We ran r2SCAN meta-GGA on Mn<sub>3</sub>Pt<sub>12</sub>Zn (space group P4/mmm) and found that its cell volume (Z = 1) is 238.2 Å³ and its volume per atom is 14.89 Å³.
When LiV<sub>2</sub>O<sub>2</sub>F<sub>3</sub> (space group Cc) is calculated with r²SCAN+U, the cell volume is 346.2 Å³ and the number of formula units Z is 4.
We ran r²SCANh on Li<sub>3</sub>MgZn<sub>2</sub>As<sub>3</sub> (space group Imm2) and found that its cell volume (18 atoms) is 322.7 Å³.
When CaRu4Sn6 (space group I-42m) is calculated with r2SCAN meta-GGA, the cell volume (22 atoms) is 466.9 Å³ and the volume per atom is 21.22 Å³.
We ran r2SCAN meta-GGA on wulfenite (PbMoO4) (space group I41/a) and found that its cell volume (24 atoms) is 359.0 Å³.
We ran MACE-MPA-0 (machine-learned potential) on Sc<sub>5</sub>SiTe<sub>5</sub> (space group C2/m) and found that its cell volume is 589.7 Å³ and its number of formula units Z is 2.
When Cu<sub>4</sub>Sb (space group I4/m) is calculated with DFT-LDA, the cell volume (10 atoms) is 132.1 Å³.
We ran DFT-LDA on Pb<sub>3</sub>S<sub>2</sub>Se (space group P-3m1) and found that its cell volume (6 atoms) is 157.9 Å³.